Calculations on Sn2Rh [Fm-3m] with PET-OMAD-S (machine-learned potential) yield a conventional cell volume (Z = 4) of 251.9 Å³.
With DFT (LDA), we obtain for SnPbSeTe [P3m1] a conventional cell volume (8 atoms) of 273.8 Å³ and a volume per atom of 34.22 Å³.